Calculated properties

Calculations on rock-salt EuSe with HSEsol yield a C33 of 120 GPa, a C44 of 23.6 GPa and a C66 of 23.6 GPa. In experiments on it, the C44 is 22.8 GPa (cubic, 77 K).
Calculations on the a-Al0.6Sc0.4O1.29N0.14–1L WS2 interface with dielectric-dependent PBE0 (remark: a learned potential made the glass; this method failed its lab check) yield a calculated dielectric film band gap (Eg) of 5.927 eV.
Calculations on a (211)-oriented surface of tetragonal MgTm2Ge2 [P4/mbm, No. 127] with r2SCAN meta-GGA yield a WF of 3.69 eV.
With r2SCAN+rVV10, we obtain for CsTlTiSe3 [C2/m] a hull distance of 25 meV atom⁻¹, a cohesion energy of 3.87 eV/atom, a ρ_calc of 5.05 g/cm^3 and an energy of formation including the spin-orbit interaction of -1.156 eV/atom.
With r2SCAN meta-GGA, we obtain for orthorhombic GaIn2Mg8 [Immm, No. 71] a density of states at the Fermi level of 0.31 per eV per atom.
With HSE06+D3(BJ), we obtain for trigonal Hf3S2Se2Te2 [P3m1, No. 156] (-1.5% biaxial strain in the (0001) plane) an atomic volume of 23.8 Å³/atom.
Calculations on tetragonal GaTi2Sb3 [P-4m2, No. 115] with r2SCAN meta-GGA yield an occupation n_3d per Ti atom of 3.0, an EF-referenced center of mass of the occupied Ti 3d partial DOS of -1.49 eV, an occupation n_4s per Ga atom of 1.2, an EF-referenced center of mass of the occupied Ga 4s partial DOS of -6.51 eV, an occupation n_4p per Ga atom of 2.3 and an occupation n_5s per Sb atom of 1.6.
With SOGGA, we obtain for a (101)-oriented surface of tetragonal ZnRaPF [P4/nmm, No. 129] (7.6 Å film) (remark: doubtful: it includes the strain energy of another functional's geometry) a specific surface energy of 0.58 J m-2.
With r2SCAN meta-GGA, we obtain for In2Ga2As3Sb [P3m1] (at 2 GPa) an atomic volume of 26.3 Å³/atom.
With r2SCAN meta-GGA, we obtain for rhombohedral WVO2 [R-3m, No. 166] a minimum optical phonon frequency ω_min at the Γ point (imaginary modes negative) of 140.8 1/cm.
Calculations on HfMoNi6 [P-6m2] with r2SCAN meta-GGA (remark: metallic, and in good metals electrons carry most of the heat) yield an electronic thermal conductivity κe at 300 K estimated using the Wiedemann-Franz law of 25 W m⁻¹ K⁻¹, a ratio of bulk modulus to shear modulus of 2.48, a longitudinal sound velocity vL of 5.66 km/s, a shear sound velocity of 2.90 km/s, an average speed of sound of 3.25 km/s, a Debye temperature of 422 K and a minimum phonon thermal conductivity of 1.2 W m⁻¹ K⁻¹.
With DFT-LDA, we obtain for trigonal Cu2LaBaGe2 [P-3m1, No. 164] a N(E) within ~0.2 eV of EF of 0.601 states/eV per atom.
With r2SCAN+rVV10, we obtain for a (101)-oriented surface of orthorhombic SrLiSb [Pnma, No. 62] (outermost layer Sb, subsurface 2 Sr) a surface relaxation Δz of the outer Sb atoms (relative to the slab center, outward positive) of -0.15 Å.
With r2SCAN+rVV10, we obtain for monoclinic PuLiI4 [P2/m, No. 10] an atomic volume of 38.0 Å³/atom.
Calculations on a hexagonal MoN(10-10) contact on cubic ZnS(110) with r2SCAN+rVV10 with HSE06 band edges (remark: this method failed a lab check: a barrier's change between two metals on one substrate) yield an n-type SBH of 0.82 eV and a p-type SBH of 2.58 eV.
Calculations on tetragonal PdNi4La2Sb3 [P-4m2, No. 115] with r2SCAN meta-GGA yield a Vzz(La) of -0.46 ×10²¹ V/m², a lanthanum electric field gradient (EFG) asymmetry parameter of 0.52, a magnitude of the La quadrupole coupling constant of 2.27 MHz, a highest NQR transition frequency for La of 0.472 MHz, a Vzz(Pd) of 5.42 ×10²¹ V/m² and a palladium electric field gradient (EFG) asymmetry parameter of 0.00.
Calculations on orthorhombic AlTb [Pbcm, No. 57] with r2SCAN meta-GGA yield an rms displacement of Tb along the a axis at 298 K of 0.085 Å, a square root of the b-axis mean-square displacement of Tb at 298 K of 0.087 Å, a u_rms,∥c(Tb, 298 K) of 0.091 Å, an rms displacement of Al along the a axis at 298 K of 0.089 Å, a square root of the b-axis mean-square displacement of Al at 298 K of 0.087 Å and a u_rms,∥c(Al, 298 K) of 0.089 Å.
Calculations on triclinic K2Ni(H2P2O7)2·2H2O [P-1, No. 2] with r2SCAN+U yield a bulk modulus of 26 GPa.
With r2SCAN meta-GGA, we obtain for cubic Co22B6Sb [Fm-3m, No. 225] a density of states at the Fermi energy including spin-orbit interaction of 0.52 per eV per atom.
Calculations on monoclinic Al4NPAs2 [Pm, No. 6] with MACE-MPA-0 (machine-learned potential) yield a polycrystalline shear modulus in the Voigt-Reuss-Hill approximation of 31.56 GPa, an isotropic Young's modulus in the Voigt–Reuss–Hill (VRH) scheme of 84.28 GPa, a ν (Hill average) of 0.335, an estimated Vickers hardness (empirical correlation) of 4.766 GPa, an aggregate compressional wave velocity VP of 6.182 km/s and a polycrystalline transverse sound velocity of 3.078 km/s.
With r2SCAN+rVV10, we obtain for EuSnI4 [C2/m] an electron effective mass along b of 0.23 m_e, an electron effective mass at 19° from the a axis of 0.71 m_e and an electron effective mass along a direction 19° from the reciprocal axis c* of 1.7 m_e.
With r2SCAN+rVV10, we obtain for body-centered cubic Ta(100)/rhombohedral MgPSe3(0001) (remark: this method failed a lab check: work of separation) a work of separation of 3.75 J m-2.
With HSE06 hybrid DFT, we obtain for monoclinic Co4Fe3V2 [C2/m, No. 12] a calculated bandgap of 0.00 eV.
Calculations on hexagonal IrFe3Nb2 [P63/mmc, No. 194] with r2SCAN+SOC yield an orbital moment μL of Fe for spins parallel to the c axis of 0.066 μ_B and a μ_orb of Fe (spins ∥ a) of 0.085 μ_B.
Calculations on electron carriers in chalcopyrite MgSiAs2 with r2SCAN+SOC yield a thermopower at 900 K for a doping level of 1e+18 cm⁻³ of -552 uV/K, a thermopower at 900 K for a doping level of 1e+19 cm⁻³ of -358 uV/K, a thermopower at 900 K for a doping level of 1e+20 cm⁻³ of -199 uV/K and a thermopower at 900 K for a doping level of 1e+21 cm⁻³ of -100 uV/K.
With GGA-PBEsol, we obtain for monoclinic AlHgSeBr [Cm, No. 8] a minimum optical phonon frequency ω_min at the Γ point (imaginary modes negative) of 12.61 1/cm, a mean clamped-ion dielectric constant of 5.083 and a directionally averaged long-wavelength refractive index of 2.255.
Calculations on trigonal Ca10P6O24S [P-3, No. 147] (at 300 K) with r2SCAN meta-GGA yield a κL,a of 1.2 W m⁻¹ K⁻¹, a lattice thermal conductivity along [010] of 1.2 W m⁻¹ K⁻¹ and a c-axis phonon thermal conductivity kph of 1.6 W m⁻¹ K⁻¹.
With WC, we obtain for Fe6GaSi [P-6m2] a N(E) within ~0.2 eV of EF of 0.712 states/eV per atom, a spin polarization near the Fermi level of -20.52 % and a highest spin moment of any atom of 2.119 μ_B.
Calculations on Cr2Co3Cu [P4/mmm] with OFR2 yield a net spin moment of 0.16 μ_B/atom.
Calculations on triclinic W2LaLiO8 [P-1, No. 2] with r2SCAN meta-GGA yield an atomic volume of 13.4 Å³/atom.
Calculations on monoclinic IrSbSe4 [C2/m, No. 12] with r2SCAN+rVV10 and r2SCAN yield a vibrational frequency with the highest IR intensity of 162 1/cm, a highest infrared intensity among the vibrational modes of 257 km/mol, a ΣI_IR of 780 km/mol and a largest ωLO among the polar modes of 243 1/cm.
With r2SCAN+U+rVV10, we obtain for monoclinic MnTl2K2Cl6 [C2/m, No. 12] an absolute local spin moment on Mn including SOC of 4.51 μ_B.